DFT results

Formula & Symmetry & Theory & Result \\
\hline
Cs2LiRuCl6 & P-3m1 & r2SCAN+rVV10 & Cs RMS displacement per axis at 0 K 0.050 Å; Li RMS displacement per axis at 0 K 0.103 Å; Ru RMS displacement per axis at 0 K 0.040 Å; Cl RMS displacement per axis at 0 K 0.060 Å \\
CeCr(BO$_3$)$_2$ & R$\bar{3}$, no. 148 & r2SCAN+U & Ce RMS displacement per axis at 0 K 0.036 Å; Cr RMS displacement per axis at 0 K 0.036 Å; B RMS displacement per axis at 0 K 0.052 Å; O RMS displacement per axis at 0 K 0.057 Å \\
moncheite (platinum ditelluride) & - & r2SCAN+rVV10 & Pt RMS displacement per axis at 0 K 0.030 Å; Te RMS displacement per axis at 0 K 0.036 Å \\
Cu$_2$WTe$_4$ & P$\bar{4}$2m, no. 111 & r2SCAN+rVV10 & Cu RMS displacement per axis at 0 K 0.049 Å; W RMS displacement per axis at 0 K 0.032 Å; Te RMS displacement per axis at 0 K 0.041 Å \\
Li4TaNb3O12 & R3 & r2SCAN & Li RMS displacement per axis at 0 K 0.089 Å; Ta RMS displacement per axis at 0 K 0.027 Å; Nb RMS displacement per axis at 0 K 0.032 Å; O RMS displacement per axis at 0 K 0.056 Å \\
HfZr$_2$Ni$_4$Bi$_2$Sb$_2$ & I$\bar{4}$2m, no. 121 & r2SCAN & Hf RMS displacement per axis at 0 K 0.029 Å; Zr RMS displacement per axis at 0 K 0.034 Å; Ni RMS displacement per axis at 0 K 0.041 Å; Bi RMS displacement per axis at 0 K 0.030 Å; Sb RMS displacement per axis at 0 K 0.034 Å \\
Cs$_3$(NH$_3$)$_4$F$_3$ & I$\bar{4}$3d, no. 220 & r2SCAN & Cs RMS displacement per axis at 0 K 0.051 Å; N RMS displacement per axis at 0 K 0.085 Å; H RMS displacement per axis at 0 K 0.143 Å; F RMS displacement per axis at 0 K 0.081 Å \\
tetragonal PdO & P42/mmc & r2SCAN & Pd RMS displacement per axis at 0 K 0.033 Å; O RMS displacement per axis at 0 K 0.050 Å \\
ordered Fe$_3$Ge$_{0.5}$Si$_{0.5}$ & P4/mmm, no. 123 & r2SCAN & Fe RMS displacement per axis at 0 K 0.042 Å; Ge RMS displacement per axis at 0 K 0.040 Å; Si RMS displacement per axis at 0 K 0.053 Å \\
Cu2BS3 & Cc & r2SCAN & Cu RMS displacement per axis at 0 K 0.047 Å; B RMS displacement per axis at 0 K 0.059 Å; S RMS displacement per axis at 0 K 0.046 Å \\
Ca2Ag3TaO6 & C2/m & r2SCAN & Ag RMS displacement per axis at 0 K 0.047 Å; Ca RMS displacement per axis at 0 K 0.048 Å; Ta RMS displacement per axis at 0 K 0.029 Å; O RMS displacement per axis at 0 K 0.055 Å \\
Fe$_3$Ge$_2$ & R$\bar{3}$m, no. 166 & r2SCAN & Fe RMS displacement per axis at 0 K 0.040 Å; Ge RMS displacement per axis at 0 K 0.040 Å \\
Ru$_2$O$_3$F$_3$ & R$\bar{3}$, no. 148 & r2SCAN & Ru RMS displacement per axis at 0 K 0.031 Å; O RMS displacement per axis at 0 K 0.058 Å; F RMS displacement per axis at 0 K 0.061 Å \\
Fe2MoO4 & C2/m & r2SCAN+U & Fe RMS displacement per axis at 0 K 0.040 Å; Mo RMS displacement per axis at 0 K 0.033 Å; O RMS displacement per axis at 0 K 0.054 Å \\
EuIrP & P2$_1$3, no. 198 & r2SCAN & Eu RMS displacement per axis at 0 K 0.037 Å; Ir RMS displacement per axis at 0 K 0.031 Å; P RMS displacement per axis at 0 K 0.046 Å \\
L10 MnGa & - & r2SCAN & Mn RMS displacement per axis at 0 K 0.044 Å; Ga RMS displacement per axis at 0 K 0.041 Å \\
Ba3Co3(TeO6)(PO4)2 & P321 & r2SCAN+U & Ba RMS displacement per axis at 0 K 0.038 Å; Co RMS displacement per axis at 0 K 0.044 Å; P RMS displacement per axis at 0 K 0.042 Å; Te RMS displacement per axis at 0 K 0.032 Å; O RMS displacement per axis at 0 K 0.062 Å \\
alpha-anhydrous magnesium chloride & - & r2SCAN+rVV10 & Mg RMS displacement per axis at 0 K 0.061 Å; Cl RMS displacement per axis at 0 K 0.057 Å \\
SrRuO$_4$ & I4$_1$/amd, no. 141 & r2SCAN & Sr RMS displacement per axis at 0 K 0.042 Å; Ru RMS displacement per axis at 0 K 0.039 Å; O RMS displacement per axis at 0 K 0.071 Å \\
AlVW2O8 & P2/c & r2SCAN+U & Al RMS displacement per axis at 0 K 0.043 Å; V RMS displacement per axis at 0 K 0.036 Å; W RMS displacement per axis at 0 K 0.026 Å; O RMS displacement per axis at 0 K 0.051 Å \\
BaWTeO$_5$F$_2$ & P2$_1$/c, no. 14 & r2SCAN & Ba RMS displacement per axis at 0 K 0.042 Å; W RMS displacement per axis at 0 K 0.032 Å; Te RMS displacement per axis at 0 K 0.034 Å; O RMS displacement per axis at 0 K 0.062 Å; F RMS displacement per axis at 0 K 0.067 Å \\